First-principles data

GaBSb2 [P-4m2] by PBEsol -> unit cell volume 93.42 Å³, number of atoms in the cell 4
Re3B [Cmcm] by LDA -> cell volume (16 atoms) 194.4 Å³
Ti2PtNiCu2Al2 [P-4m2] by HSE06 -> unit cell volume (Z = 1) 109.0 Å³
Ag2CuIn3Sn2 [Pm] by PBE -> conventional cell volume (Z = 1) 187.6 Å³
Mo3Al4 [I4/mmm] by r2SCAN -> unit cell volume 212.7 Å³, number of formula units Z 2, volume per atom 15.19 Å³
BaLa5S8 [I-4] by r2SCAN -> cell volume 694.7 Å³, number of formula units Z 2
ordered Ta0.75Nb0.25 [Fm-3m] by LAK -> unit cell volume (16 atoms) 303.9 Å³
KBSiS4 [I-4] by PET-OMAD-S (machine-learned potential) -> conventional cell volume 308.1 Å³, number of formula units Z 2
Al6As5Sb [P-4m2] by GFN1-xTB (tight binding) -> unit cell volume (12 atoms) 267.2 Å³
Nb2RhCo2 [P4/mbm] by PBEsol -> unit cell volume (Z = 2) 136.4 Å³, volume per atom 13.64 Å³
Cd3Zn4S7 [R3m] by r2SCAN -> cell volume V (hexagonal axes, 42 atoms) 921.9 Å³
SnH2Br2 [C2/c] by LDA -> unit cell volume (Z = 8) 807.8 Å³
ilmenite-type MgMnO3 by r2SCAN -> unit cell volume (hexagonal axes, Z = 6) 288.6 Å³
Rb2CuCl4 [Cmce] by PBE0 -> conventional cell volume (Z = 4) 835.2 Å³
Ba2BiNbO6 [Amm2] by MACE-MPA-0 (machine-learned potential) -> unit cell volume 345.9 Å³, number of atoms in the cell 20
Cd3ZnSe4 [P-43m] by PBEsol -> volume of the unit cell 213.0 Å³, number of formula units Z 1
LaMoAsH [P4/nmm] by r2SCAN -> unit cell volume 143.2 Å³, number of atoms in the cell 8, volume per atom 17.90 Å³
Au5SeS2 [C2/m] by r²SCAN+D4 -> unit cell volume 762.2 Å³, number of atoms in the cell 32
Pd8AgZn2 [Immm] by r²SCAN+SOC -> unit cell volume (Z = 2) 335.3 Å³
γ′-Ni3Al [Pm-3m] by r2SCAN -> cell volume V 43.84 Å³, number of atoms in the cell 4, volume per atom 10.96 Å³
CrGa2S4 [P-3m1] by rVV10 -> unit cell volume 145.7 Å³, number of formula units Z 1, volume per atom 20.81 Å³
FeGa4Al [I4/mcm] by r2SCAN -> unit cell volume 379.2 Å³, number of atoms in the cell 24
AsSeCl [P3m1] by PBEsol+D3 -> unit cell volume (Z = 1) 68.07 Å³
Nb2BS2 [R-3m] by r²SCAN+D3 -> cell volume V (hexagonal axes) 238.8 Å³, number of atoms in the cell 15, volume per atom 15.92 Å³